DFT results

At the DFT (r2SCAN) level, Zr2Cu5Zn12 (R-3m) shows a width of hyperbolic range of 0.00 eV and a mean interband ε2 from 800 to 2500 nm of 53.
According to DFT (r2SCAN), Y2RuPtC (P4/mmm) has a width of hyperbolic range of 0.00 eV and a mean interband ε2 from 800 to 2500 nm of 28.
At the DFT (r2SCAN) level, LaAuIn5 (P4/mmm) shows a width of hyperbolic range of 0.00 eV and a mean interband ε2 from 800 to 2500 nm of 49.
At the DFT (r2SCAN) level, Y2MgAu4Zn3 (P-4m2) shows a width of hyperbolic range of 0.00 eV and a mean interband ε2 from 800 to 2500 nm of 40.
At the DFT (r2SCAN) level, Sr3Pt3Ga8 (C2/m) shows a width of hyperbolic range of 0.00 eV and a mean interband ε2 from 800 to 2500 nm of 45.
According to DFT (r2SCAN), Cu2PdGe (Fmmm) has a width of hyperbolic range of 0.00 eV and a mean interband ε2 from 800 to 2500 nm of 34.
At the DFT (r2SCAN) level, Sr2Ni4Sn3Ge (P-4m2) shows a width of hyperbolic range of 0.00 eV and a mean interband ε2 from 800 to 2500 nm of 38.
According to DFT (r2SCAN), HfZr2Au (P4/mmm) has a width of hyperbolic range of 0.00 eV and a mean interband ε2 from 800 to 2500 nm of 44.
According to DFT (r2SCAN), CaSc2Zn6 (P6/mmm) has a width of hyperbolic range of 0.00 eV and a mean interband ε2 from 800 to 2500 nm of 39.
According to r²SCAN+rVV10, Ba2Sn4Bi5 (C2/m) has a width of hyperbolic range of 0.00 eV and a mean interband ε2 from 800 to 2500 nm of 50.
According to DFT (r2SCAN), Ba2AgAu (P21/m) has a width of hyperbolic range of 0.00 eV and a mean interband ε2 from 800 to 2500 nm of 29.
According to DFT (r2SCAN), TiNb2Si2 (P4/mbm) has a width of hyperbolic range of 0.00 eV and a mean interband ε2 from 800 to 2500 nm of 42.
At the DFT (r2SCAN) level, YPd2Zn5 (Immm) shows a width of hyperbolic range of 0.00 eV and a mean interband ε2 from 800 to 2500 nm of 55.
At the DFT (r2SCAN) level, MgCu4ZnIn2 (P4/mmm) shows a width of hyperbolic range of 0.00 eV and a mean interband ε2 from 800 to 2500 nm of 11.
At the DFT (r2SCAN) level, La3Rh8In (R3m) shows a width of hyperbolic range of 0.00 eV and a mean interband ε2 from 800 to 2500 nm of 52.
According to DFT (r2SCAN), ScNi4Ga2 (Fmmm) has a width of hyperbolic range of 0.00 eV and a mean interband ε2 from 800 to 2500 nm of 45.